SrNi2F6 [P-31m] | PET-OMat-S (machine-learned potential) | C44 38.97 GPa | νH 0.322 | isotropic aggregate VP 5.141 km s⁻¹ | polycrystalline transverse sound velocity 2.634 km s⁻¹ | θD from elastic constants 362.2 K
Nb4InC2S [P-6m2] | SevenNet-l3i5 (machine-learned potential) | C44 57.36 GPa | νH 0.323 | isotropic aggregate VP 5.616 km s⁻¹ | polycrystalline transverse sound velocity 2.871 km s⁻¹ | θD from elastic constants 388.4 K
CsYCdCl6 [P312] | PET-OMAD-S (machine-learned potential) | C44 5.55 GPa | νH 0.339 | isotropic aggregate VP 2.594 km s⁻¹ | polycrystalline transverse sound velocity 1.280 km s⁻¹ | θD from elastic constants 131.8 K
MoRu2Al [P4/mmm] | PET-OMAD-S (machine-learned potential) | C44 157.6 GPa | νH 0.298 | isotropic aggregate VP 6.439 km s⁻¹ | polycrystalline transverse sound velocity 3.454 km s⁻¹ | θD from elastic constants 479.6 K
NiCuGaAl [F-43m] | GGA-PBEsol | C44 100.7 GPa | νH 0.359
UGe3 [Pm-3m] | GGA-PBEsol | C44 94.39 GPa | νH 0.246 | isotropic aggregate VP 4.644 km s⁻¹ | polycrystalline transverse sound velocity 2.695 km s⁻¹ | θD from elastic constants 341.4 K
ordered SnS0.4Se0.2Te0.4 [R-3m] | PET-MAD-S 1.6 (machine-learned potential) | C44 36.40 GPa | νH 0.279 | isotropic aggregate VP 3.621 km s⁻¹ | polycrystalline transverse sound velocity 2.005 km s⁻¹ | θD from elastic constants 218.4 K
CoNi2InSb [P3m1] | PET-OMat-S (machine-learned potential) | C44 52.11 GPa | νH 0.327 | isotropic aggregate VP 4.675 km s⁻¹ | polycrystalline transverse sound velocity 2.370 km s⁻¹ | θD from elastic constants 315.8 K
Y3Cu2In3 [P-62m] | SevenNet-l3i5 (machine-learned potential) | C44 28.34 GPa | νH 0.372 | isotropic aggregate VP 3.671 km s⁻¹ | polycrystalline transverse sound velocity 1.657 km s⁻¹ | θD from elastic constants 195.6 K
MnFeCoNi [I-4m2] | SevenNet-l3i5 (machine-learned potential) | C44 139.7 GPa | νH 0.329 | isotropic aggregate VP 6.018 km s⁻¹ | polycrystalline transverse sound velocity 3.041 km s⁻¹ | θD from elastic constants 453.5 K [experiment: MnFeCoNi (Fm-3m): Poisson's ratio = 0.22 (polycrystal)]
Ti4MoCN2 [P-6m2] | GFN1-xTB (tight binding) | C44 73.79 GPa | νH 0.308 | isotropic aggregate VP 7.176 km s⁻¹ | polycrystalline transverse sound velocity 3.777 km s⁻¹ | θD from elastic constants 551.3 K
BaGa2PbO6 [R-3] | SevenNet-0 (machine-learned potential) | C44 23.06 GPa | νH 0.326 | isotropic aggregate VP 4.747 km s⁻¹ | polycrystalline transverse sound velocity 2.410 km s⁻¹ | θD from elastic constants 318.3 K
PtNi2Si4 [R-3m] | GFN1-xTB (tight binding) | C44 29.55 GPa | νH 0.353 | isotropic aggregate VP 4.302 km s⁻¹ | polycrystalline transverse sound velocity 2.050 km s⁻¹ | θD from elastic constants 276.7 K
NaScOsH6 [F-43m] | HSE | C44 50.56 GPa | νH 0.230 | isotropic aggregate VP 5.186 km s⁻¹ | polycrystalline transverse sound velocity 3.070 km s⁻¹ | θD from elastic constants 494.9 K
In4GaP4Bi [R3m] | SevenNet-0 (machine-learned potential) | C44 16.75 GPa | νH 0.310 | isotropic aggregate VP 3.893 km s⁻¹ | polycrystalline transverse sound velocity 2.042 km s⁻¹ | θD from elastic constants 224.7 K
VTi3C4 [I4/mmm] | PET-MAD-S 1.6 (machine-learned potential) | C44 146.7 GPa | νH 0.221 | isotropic aggregate VP 9.635 km s⁻¹ | polycrystalline transverse sound velocity 5.765 km s⁻¹ | θD from elastic constants 883.3 K
MgBi2 [I4_122] | LDA | C44 15.23 GPa | νH 0.353
FeNiP [P4/nmm] | GGA-PBEsol | C44 -16.00 GPa | maximum site-projected spin moment 0.920 μ_B
EuHg3 [P6_3/mmc] | PET-OMat-S (machine-learned potential) (remark: not the ground state) | C44 5.24 GPa | νH 0.447 | isotropic aggregate VP 1.819 km s⁻¹ | polycrystalline transverse sound velocity 0.562 km s⁻¹ | θD from elastic constants 63.70 K
Sc2Cu2C [R-3m] | PET-OMat-S (machine-learned potential) | C44 39.59 GPa | νH 0.324 | isotropic aggregate VP 5.301 km s⁻¹ | polycrystalline transverse sound velocity 2.705 km s⁻¹ | θD from elastic constants 361.1 K
ZnAlAsTe [R3m] | PET-OMat-S (machine-learned potential) | C44 25.07 GPa | νH 0.267 | isotropic aggregate VP 4.459 km s⁻¹ | polycrystalline transverse sound velocity 2.515 km s⁻¹ | θD from elastic constants 280.0 K
SrLaIr2Ga2 [P-3m1] | SevenNet-0 (machine-learned potential) | C44 10.93 GPa | νH 0.445 | isotropic aggregate VP 3.166 km s⁻¹ | polycrystalline transverse sound velocity 0.996 km s⁻¹ | θD from elastic constants 117.6 K
ZrNbAs [P4/nmm] | PET-OMAD-S (machine-learned potential) (remark: doubtful: the cell is unstable against strain in DFT) | C44 53.03 GPa | νH 0.377
V4Co4Zn3Cu [I4mm] | SevenNet-0 (machine-learned potential) | C44 37.04 GPa | νH 0.394 | isotropic aggregate VP 5.412 km s⁻¹ | polycrystalline transverse sound velocity 2.262 km s⁻¹ | θD from elastic constants 327.9 K
Zr2TiGe2 [P4/mbm] | PET-OMAD-S (machine-learned potential) | C44 90.62 GPa | νH 0.268 | isotropic aggregate VP 5.489 km s⁻¹ | polycrystalline transverse sound velocity 3.090 km s⁻¹ | θD from elastic constants 391.1 K
ZrRhAl2 [P4/mmm] | PET-MAD-S 1.6 (machine-learned potential) | C44 75.29 GPa | νH 0.368 | isotropic aggregate VP 5.623 km s⁻¹ | polycrystalline transverse sound velocity 2.566 km s⁻¹ | θD from elastic constants 340.0 K
AgNi2InSb [P3m1] | PET-OMat-S (machine-learned potential) | C44 41.93 GPa | νH 0.328 | isotropic aggregate VP 4.194 km s⁻¹ | polycrystalline transverse sound velocity 2.122 km s⁻¹ | θD from elastic constants 272.8 K
Pb3SnTe4 [R-3m] | PET-OMAD-S (machine-learned potential) | C44 41.87 GPa | νH 0.273 | isotropic aggregate VP 2.926 km s⁻¹ | polycrystalline transverse sound velocity 1.634 km s⁻¹ | θD from elastic constants 169.2 K
ordered Zr2Sn0.75Ge0.25 [P422] | PET-OMat-S (machine-learned potential) | C44 87.77 GPa | νH 0.221 | isotropic aggregate VP 5.346 km s⁻¹ | polycrystalline transverse sound velocity 3.199 km s⁻¹ | θD from elastic constants 374.1 K
Ti2Al3 [I4/mmm] | PET-OMat-S (machine-learned potential) | C44 96.81 GPa | νH 0.280 | isotropic aggregate VP 7.095 km s⁻¹ | polycrystalline transverse sound velocity 3.919 km s⁻¹ | θD from elastic constants 513.7 K